First-principles data

Ti2AuH2 (I4/mmm, no. 139) / r2SCAN / softest optical mode frequency at q = 0 (negative if unstable): 133.3 1/cm
Pb5HgSe3Te3 (P3m1) / GFN1-xTB (tight binding) / softest optical mode frequency at q = 0 (negative if unstable): 36.44 1/cm
CsCaCO3F (P-6m2) / SevenNet-0 (machine-learned potential) / softest optical mode frequency at q = 0 (negative if unstable): -135.2 1/cm
Nb5Ni (Cmmm, no. 65), pressurized to 20 GPa / HSE06 / softest optical mode frequency at q = 0 (negative if unstable): 102.5 1/cm
Rh2Al2Sn (P-3m1, no. 164) / HSE06 / softest optical mode frequency at q = 0 (negative if unstable): 125.3 1/cm
Cs2ScInBr6 (R-3, no. 148) / PBEsol / softest optical mode frequency at q = 0 (negative if unstable): 16.09 1/cm / mean high-frequency relative permittivity: 4.069 / zero-frequency electronic refractive index (directional average): 2.017
NaHgPS4 (I-4, no. 82) / PBEsol / softest optical mode frequency at q = 0 (negative if unstable): 10.19 1/cm / mean high-frequency relative permittivity: 4.992 / zero-frequency electronic refractive index (directional average): 2.234 / n_e − n_o: 0.039
CaZn2Sn (Fm-3m) / PBEsol / softest optical mode frequency at q = 0 (negative if unstable): 109.8 1/cm / electron-phonon mass enhancement parameter λ: 0.544 / electron mean free path at room temperature: 8.681 nm
SrGaSb (P3m1, no. 156) / PET-OMat-S+D3(BJ) (machine-learned potential) / softest optical mode frequency at q = 0 (negative if unstable): 117.5 1/cm
InGaO3 (Cmc21, no. 36), uniaxially strained by -1.5% along [100] / r2SCAN+D3(BJ) / softest optical mode frequency at q = 0 (negative if unstable): 69.95 1/cm
HfRhSn (Pnma, no. 62) / PET-OMAD-S (machine-learned potential) / softest optical mode frequency at q = 0 (negative if unstable): 61.67 1/cm
SrCo2Si2 (I4/mmm), on the lattice of SrCo2Ge2 / PBEsol / softest optical mode frequency at q = 0 (negative if unstable): 142.8 1/cm
Ti6SeO5 (P-62m, no. 189), under biaxial strain of -2% in the (10-10) plane / PBEsol / softest optical mode frequency at q = 0 (negative if unstable): 178.6 1/cm
InAl2N3 (I-4m2, no. 119), uniaxially strained by +1.5% along [110] / PBEsol / softest optical mode frequency at q = 0 (negative if unstable): 158.1 1/cm / κ_l,avg (300 K): 86.18 W/mK / κ_lat ⊥ c at room temperature: 105.1 W/mK / direction-averaged lattice contribution to the thermal conductivity at room temperature with every element isotopically pure: 86.71 W/mK
Ca4AsSeSCl (I-4m2, no. 119), uniaxially strained by +1% along [100] / r2SCAN+D3(BJ)-ATM / softest optical mode frequency at q = 0 (negative if unstable): 94.05 1/cm / mean high-frequency relative permittivity: 5.295 / zero-frequency electronic refractive index (directional average): 2.301
ordered Si0.125Ge0.875 (P-4m2, no. 115) / r2SCAN / softest optical mode frequency at q = 0 (negative if unstable): 74.93 1/cm
LuAlCl6 (C2) / rVV10 / softest optical mode frequency at q = 0 (negative if unstable): 52.41 1/cm
VRuCoSi3 (R3m), +2% biaxial strain in the (0001) plane, other dimensions held / r2SCAN / softest optical mode frequency at q = 0 (negative if unstable): 146.8 1/cm
WTi2VC4 (R3m) / PBEsol / softest optical mode frequency at q = 0 (negative if unstable): 106.2 1/cm
MnRu2Bi (Fm-3m, no. 225), fixed MnRu2Sb cell / HSE06 / softest optical mode frequency at q = 0 (negative if unstable): 197.1 1/cm
In3Al2P4As (Imm2, no. 44) / PET-OMAD-S (machine-learned potential) / softest optical mode frequency at q = 0 (negative if unstable): 50.68 1/cm / κ_l,avg (300 K): 19.37 W/mK / direction-averaged lattice contribution to the thermal conductivity at room temperature with every element isotopically pure: 19.41 W/mK
Te2O3F2 (P-1, no. 2), under biaxial strain of +2% in the (001) plane / PET-MAD-S 1.6+D3(BJ) (machine-learned potential) / softest optical mode frequency at q = 0 (negative if unstable): 75.46 1/cm
Pb2CdSnSe4 (R3m, no. 160) / HSE06 / softest optical mode frequency at q = 0 (negative if unstable): 29.77 1/cm
CsY2TlSe4 (P-6m2, no. 187) / r2SCAN / softest optical mode frequency at q = 0 (negative if unstable): 35.52 1/cm